Calculated properties

Compound; Symmetry; Theory; Result
cubic Mg3CdS4; P-43m; PBEsol+D3(BJ); "cell volume 183.4 Å³; number of formula units Z 1"
monoclinic copper metavanadate; P21/c; hybrid DFT (HSE06); cell volume (Z = 2) 232.7 Å³
Ag2GeSiTe4; Fmm2; DFT (PBEsol); cell volume (32 atoms) 946.2 Å³
hexagonal Ga2AlAs3; P63mc; GFN1-xTB (tight binding); cell volume (Z = 2) 278.4 Å³
monoclinic AcIO5; C2/c; DFT (r2SCAN); "cell volume 454.2 Å³; number of atoms in the cell 28; volume per atom 16.22 Å³"
cubic ordered In0.25Al0.75Sb; P-43m; WC; cell volume (8 atoms) 247.2 Å³
Gd2O2Se; I4/mmm; MACE-MPA-0 (machine-learned potential); cell volume (Z = 2) 185.0 Å³
rhombohedral In2Al2PAs3; R3m; r²SCAN+D3(BJ); "cell volume (hexagonal axes) 590.2 Å³; number of formula units Z 3"
tetragonal CaMoS2Cl; I-4m2; DFT (LDA); cell volume (Z = 2) 227.6 Å³
tetragonal MgFe4; I4/m; DFT (r2SCAN); "cell volume 130.9 Å³; number of atoms in the cell 10"
orthorhombic ScAgSnS3; Cmc21; hybrid DFT (HSE06); "cell volume (24 atoms) 554.5 Å³; volume per atom 23.10 Å³"
LaPbO; P4/nmm; r²SCAN+rVV10; "cell volume 143.1 Å³; number of formula units Z 2"
monoclinic Co13Ga9; C2/m; DFT (r2SCAN); "cell volume 536.4 Å³; number of formula units Z 2"
monoclinic TaNbAs2P2; Cm; DFT (PBEsol); "cell volume 399.5 Å³; number of atoms in the cell 24"
monoclinic SrAg2GaSi; C2; r²SCAN+D3(BJ)-ATM; "cell volume 210.2 Å³; number of formula units Z 2; volume per atom 21.02 Å³"
tetragonal NiPdSi; P4/nmm; MS-PBEl; "cell volume 74.84 Å³; number of formula units Z 2"
tetragonal Pd2AgH2; I4/mmm; DFT (r2SCAN); cell volume (Z = 2) 104.1 Å³
hexagonal-diamond germanium; P63/mmc; SevenNet-0 (machine-learned potential); cell volume (4 atoms) 95.25 Å³
TaVNbRu; Imma; hybrid DFT (HSE06); "cell volume 246.7 Å³; number of formula units Z 4; volume per atom 15.42 Å³"
tetragonal Rb2SnI2Br4; I4/m; r²SCAN+rVV10; "cell volume 650.7 Å³; number of formula units Z 2"
monoclinic Ta4ZrNbC2N4; Cm; r²SCAN+SOC; cell volume (Z = 2) 287.4 Å³
cubic ordered Sn0.5Ge0.125Si0.375; P-43m; DFT (r2SCAN); cell volume (8 atoms) 220.7 Å³
Ac4FeGa3O12; R-3c; r²SCAN+U; "cell volume (hexagonal axes) 1492 Å³; number of atoms in the cell 120"
monoclinic GeBiSbTe4; Pm; r²SCAN+rVV10; cell volume (14 atoms) 448.9 Å³